Simulation summary

DFT-r2SCAN predicts that NiVF6 (space group R-3) (on the lattice of NiWF6) (remark: doubtful: the run may have ended in a false, metastable or unconverged electronic or spin state) has an electronic DOS in a window of about ±0.2 eV centered on the Fermi energy of 0.665 states/eV per atom and a spin polarisation in the vicinity of the Fermi level of 100 %. r2SCAN+rVV10 gives CsBr3 (space group Pnma) a phonon free energy Fph(50 K) of 12 meV/atom, a phonon free energy Fph(100 K) of 1 meV/atom, a phonon free energy Fph(200 K) of -36 meV/atom, a phonon free energy Fph(298 K) of -86 meV/atom, a phonon free energy Fph(600 K) of -283 meV/atom and a phonon free energy Fph(1000 K) of -603 meV/atom. DFT-HSE06 gives the Ni 2p3/2 core level of CoNi3Si8 (space group Pm-3m) a binding energy relative to the Fermi level of 852.58 eV. an optimally tuned hybrid gives Nd₂PdPtO₅ (space group P4₁) (remark: 4f levels left out) a computed E_gap of 3.08 eV. r2SCAN+U gives NaTl₃Cu₄Te₂O₁₂ (space group C2/m) an average net Bader charge per Na atom of 0.89 e, an average net Bader charge per Tl atom of 0.77 e, an average net Bader charge per Cu atom of 1.19 e, an average net Bader charge per Te atom of 3.34 e and an average net Bader charge per O atom of -1.22 e. DFT-r2SCAN predicts that GdSiO (space group R3̄m) has a compression modulus of 109 GPa. DFT-r2SCAN gives MgRhAg₂ (space group P4/mmm) a minimum Ag–Ag interatomic distance of 2.76 Å and a Mg–Rh nearest-neighbor distance of 2.76 Å. r2SCAN+rVV10 gives CuVO(SeO3)2 (space group P21/c) a root mean square displacement (RMSD) of Se along the crystallographic a axis at 298 K of 0.087 Å, a root mean square displacement (RMSD) of Se along the crystallographic b axis at 298 K of 0.083 Å, a root mean square atomic displacement (Se, ∥ c, 298 K) of 0.083 Å, a root mean square displacement (RMSD) of O along the crystallographic a axis at 298 K of 0.118 Å, a root mean square displacement (RMSD) of O along the crystallographic b axis at 298 K of 0.096 Å and a root mean square atomic displacement (O, ∥ c, 298 K) of 0.100 Å. r2SCAN and r2SCAN+rVV10 gives AuAsTe (space group Pca2₁) a frequency of the highest polar LO mode of 224 1/cm. DFT-r2SCAN gives Y₂Ga₂Sn (space group P4/mbm) a ρλ figure of merit along the worst transport axis of 32.1 ×10⁻¹⁶ Ω m². DFT-HSE06 predicts that N on Te's site in Ga2TeS2 (space group Cc) (remark: further charges may be stable) has a transition level ε(0/-1) measured from the VBM of 0.08 eV and a transition level ε(0/-1) measured down from the CBM of 2.44 eV. r2SCAN+rVV10 shifted to the HSE06 gap predicts that ordered CdTe₀.₈₇₅Se₀.₁₂₅ (space group F4̄3m) has a direct absorption coefficient at 589 nm of 4.4 per μm and a maximum theoretical PV efficiency for a 0.5-micrometer-thick absorber (direct absorption only) of 31.2 %.